LDA predicts that orthorhombic PtCo4Ir2 (Imm2, no. 44) (remark: another spin order may be lower) has a total spin moment per formula unit of 4.50 μB.

r²SCAN gives tetragonal V4LiC4 (I4/mmm, no. 139) a total spin moment per formula unit of 0.00 μB.

r²SCAN+rVV10 predicts that monoclinic SnBi32Ca15O64 (C2/m, no. 12) has a total spin moment per formula unit of 0.00 μB.

r²SCAN gives Hf2Ni4Cu (C2/m) a total spin moment per formula unit of 0.00 μB.

r²SCAN gives Ti2Mo2AlC3 (P63/mmc) a total spin moment per formula unit of 0.00 μB.

r²SCAN gives orthorhombic Mn4ZrPb5O15 (Pmm2, no. 25) (remark: another spin order may be lower) a total spin moment per formula unit of 12.05 μB.

GGA-PBEsol gives monoclinic Pd5MgTe4 (C2, no. 5) a total spin moment per formula unit of 0.00 μB.

r²SCAN gives orthorhombic Co2Y2GeC (Immm, no. 71) (remark: the magnetic order is undecided) a total spin moment per formula unit of 0.00 μB.

r²SCAN gives Ba6Mg2MnHfMo2O18 (Immm) a total spin moment per formula unit of 0.00 μB.

GGA-PBE predicts that hexagonal SnRh3 (P6_3/mmc, no. 194) has a total spin moment per formula unit of 0.00 μB.

mBEEF predicts that trigonal PtReHfSe6 (P3m1, no. 156) (remark: another spin order may be lower) has a total spin moment per formula unit of 1.60 μB.

r²SCAN predicts that monoclinic Sn5O6 (C2/c, no. 15) has a total spin moment per formula unit of 0.00 μB.

r²SCAN+rVV10 gives trigonal P3N5 (P-3, no. 147) a total spin moment per formula unit of 0.00 μB.

r²SCAN predicts that Cr3SnN (P-4m2) has a total spin moment per formula unit of 0.00 μB.

r²SCAN predicts that orthorhombic Al2PaYC3 (Pmn2_1, no. 31) has a total spin moment per formula unit of 0.00 μB.

r²SCAN predicts that rhombohedral Ti3La4O12 (R-3, no. 148) has a total spin moment per formula unit of 0.00 μB.